Calculated properties

Calculations on γ-Ba₄Ta₂O₉ (P6₃/m, no. 176) with HSE yield an ε∞ of 3.47, an index of refraction (n) of 1.86, a birefringence of 0.103, a below-gap reflectance of 0.091 and an electronic part of the polarisability (αel) of 28.7 Å³ per formula unit.
With r2SCAN+rVV10, we obtain for tetragonal HfSiS(001)/cubic Cu(100) a work of separation W_sep of 1.48 J/m2, a shortest interfacial contact distance of 2.35 Å and a ΔΦ (film relative to the substrate) of 0.11 eV.
Calculations on AuScO₂ (R3̄m, no. 166) (T = 300 K) with r²SCAN yield a κph ∥ a of 15 W m-1 K-1, a κL along b of 15 W m-1 K-1 and a lattice thermal conductivity κl in the c direction of 22 W m-1 K-1.
Calculations on BaSr₆ (P1̄, no. 2) with r²SCAN yield a stiffness matrix element C44 of 9.1 GPa, a stiffness matrix element C55 of 3.9 GPa, a stiffness matrix element C66 of 5.4 GPa, a stiffness matrix element C14 of -0.4 GPa, a stiffness matrix element C15 of 0.8 GPa and a stiffness matrix element C16 of -0.8 GPa.